Computed values

At the WC level, CdZn5Se3Te3 [P3m1] shows a unit cell volume (12 atoms) of 322.2 Å³ and a volume per atom of 26.85 Å³.